1. CuIn2Ge2N5 (Cmc21): r²SCAN mass density 6.59 g cm⁻³, E_hull (compound itself excluded from the hull) 70 meV atom⁻¹, E_coh 4.09 eV atom⁻¹, DOS at EF 0.05 per eV per atom
2. cubic cadmium monosulfide (F-43m): HSE06 calculated band gap Eg 2.10 eV [experimental value: band gap = 2.53 eV (zincblende, 0 K, direct)]
3. La2NiGaO6 (P2_1/c): r2SCAN+U and HSE06 high-frequency dielectric constant 5.53, vibrational part of the static dielectric constant 19.6, index of refraction 2.35, optical anisotropy Δn 0.249, below-gap reflectance 0.163, electronic polarizability volume 16.8 Å³ per formula unit
4. La2CoAuN (P4/mmm): r²SCAN L* value 77, CIE a* 0.00, color parameter b* 7, chroma C* 7
5. K3RuH7 (Fmm2): HSE06 calculated band gap Eg 4.11 eV
6. Sr3Pt2Bi4 (C2/m): r2SCAN+rVV10 unscreened plasma energy of the conduction electrons 2.74 eV, minimum unscreened plasma energy over polarizations 1.54 eV, lowest plasmon excitation energy 11.11 eV, absorptance averaged over the solar spectrum in the opaque limit 49 %, daylight transmission at 10 nm thickness 35 %, energy width ΔE of the hyperbolic window 0.00 eV
7. Sc2(TeO3)3 (P63/m): r²SCAN mean Sc Bader volume 8.6 Å^3, mean Te Bader volume 22.4 Å^3, mean O Bader volume 16.7 Å^3
8. Zr2Cr2CN3 (Imm2): PBEsol mass density 6.830 g cm⁻³, mean nearest-neighbour (NN) spacing 2.012 angstrom, cell length a 2.984 angstrom, unit-cell edge length b 11.32 angstrom, lattice parameter c 4.899 angstrom, avg. NN distance at the Cr site (6 neighbors) 2.041 angstrom
9. tribarium diarsenate (R-3m), K_Ba center, site 6c at 0 0 0.21: r2SCAN with HSE06 band edges (remark: further charges may be stable) E_ZPL (electron capture, initial charge 0) 4.94 eV, relaxation energy for electron capture in charge state 0 1.73 eV, average vibrational quantum for electron capture by a centre of charge 0 51 meV, lower-bound Huang-Rhys factor for capture of an electron by the defect with charge 0 33.7, classical barrier for nonradiative electron capture in the 0 charge state 1.49 eV, free-to-bound emission peak (radiative electron capture, initial q = 0) 3.21 eV
10. FeAuO3 (C2/m): r2SCAN+U compression modulus 130 GPa
11. CaV2O4 (P1): r2SCAN+U C45 -5.2 GPa, C46 4.2 GPa, C56 21.7 GPa
12. palladium(II) iodate (Pbca), H_i center, in equilibrium with the phases into which the crystal would decompose: r2SCAN+rVV10 with HSE06 band edges charge-state +1 formation energy (EF at the VB maximum) -0.43 eV, charge-state 0 formation energy (EF at the VB maximum) 1.59 eV, charge-state -1 formation energy (EF at the VB maximum) 3.39 eV
13. Na2CrH5 (Pnma): r²SCAN antiferromagnetic-to-paramagnetic transition temperature 55 K, TMF 220 K, Weiss temperature θW -219 K, spin wave (SW) bandwidth WSW 38 meV, speed of the fastest magnons 14 km/s
14. Ca3TeSe2 (P-3m1): r2SCAN+rVV10 volume per atom 27.7 Å3/atom
15. Y2CuAu3Si4 (P-4m2): r²SCAN absorption cross section per unit volume of a small sphere in water from 400 to 700 nm 13 μm²/μm³, absorption cross section per unit volume of a small sphere in water from 700 to 1350 nm 5.3 μm²/μm³
16. TiTa5W6 (Immm): r²SCAN product of resistivity and electron mean free path along the least favourable axis 7.74 ×10⁻¹⁶ Ω m²
17. La6Sb3TeSe2 (C2/m): r2SCAN+rVV10 calculated SOC-corrected band gap 0.00 eV
18. Sn0.857W0.143S2 (P-3m1), random solid solution: r2SCAN+rVV10 mixing energy per atom (ΔE_mix) 18.2 meV atom⁻¹, interaction parameter Ω 0.446 eV per shared site, total spin moment per atom 0.03 μB per atom, mass density 4.69 g cm⁻³, (V − V_Vegard)/V_Vegard 1.6 %
19. LaPd8Cu4 (I4/mmm): r²SCAN G 51 GPa, modulus of elasticity 137 GPa
20. Cs2N3I (P4/mbm): SevenNet-l3i5 (machine-learned potential) single-crystal elastic constant C44 4.76 GPa, Poisson's ratio from the Hill-averaged bulk and shear moduli 0.298, longitudinal acoustic velocity (polycrystalline average) 2.414 km/s, polycrystalline transverse sound velocity 1.295 km/s, θD^el 136.0 K
21. Ta2FeOsAl2(110) surface (Cmcm): r²SCAN WF 4.05 eV
22. bridgmanite (magnesium metasilicate) (Pnma): r²SCAN average Mg Bader charge 1.77 e, average Si Bader charge 3.34 e, average O Bader charge -1.70 e
23. Y3IrGa3Ge2 (P-62m): r²SCAN (remark: metallic, and in good metals electrons carry most of the heat) B/G 1.54, longitudinal acoustic velocity 4.92 km/s, transverse wave speed cT 2.90 km/s, Debye-averaged speed of sound 3.22 km/s, characteristic Debye temperature Θ 355 K, minimum lattice contribution to the thermal conductivity 0.82 W m⁻¹ K⁻¹
24. hexagonal SrIn2P2(0001)/hexagonal CaAgAs(10-10) interface: r2SCAN+rVV10 with HSE06 band edges valence-band edge of SrIn2P2 above that of CaAgAs -0.57 eV
25. NaTl5Br6 (C2/m): r2SCAN+rVV10 thallium 6s occupation number per atom 1.9, mean energy of the filled thallium 6s states measured from the valence band edge -3.76 eV, thallium 6p occupation number per atom 0.8, bromine 4p occupation number per atom 5.4, mean energy of the filled bromine 4p states measured from the valence band edge -1.89 eV
26. amorphous TiLaHfOx (Ti:La:Hf = 48:35:17): r2SCAN+rVV10 (remark: a learned potential made the glass) average Born effective charge of Hf 4.98 e, average Born effective charge of La 4.38 e, average Born effective charge of O -2.52 e, average Born effective charge of Ti 4.64 e
27. face-centered cubic gold(100) on a tetragonal bismuth oxytelluride (112) substrate, lattice match 4: r2SCAN+rVV10 shortest film–substrate distance 2.83 angstrom, interfacial dipole 1.16 eV
28. BaBi2CuS4 (Cmcm): r2SCAN+rVV10 reflectivity for light of wavelength 450 nm 48 %, reflectivity for light of wavelength 550 nm 43 %, reflectivity for light of wavelength 633 nm 38 %, reflectivity for light of wavelength 650 nm 38 %
29. Li3Ni(AsO4)(CO3) (P21/m): r2SCAN+U net magnetic moment μ 0.00 μB per atom
30. MnIn5I7 (Cm): r2SCAN+U+rVV10 mean energy of the filled iodine 5p states measured from the valence band edge -2.45 eV
31. Fe6GaGe (P4/mmm): r²SCAN net magnetic moment μ 1.85 μB per atom
32. Cd2GeSiAs4 (I-4): r²SCAN electronic dielectric permittivity εel (r2SCAN meta-GGA) 12.62